Within MACE-MPA-0 (machine-learned potential), HfTiN$_{2}$ (P$\bar{6}$m2) is found to have a cell volume of 42.46 Å³, a number of formula units Z of 1 and a volume per atom of 10.61 Å³.
SrScSiH (P$\bar{6}$m2) was studied in HSE06, where its cell volume V equals 83.20 Å³, its number of atoms in the cell equals 4 and its volume per atom equals 20.80 Å³.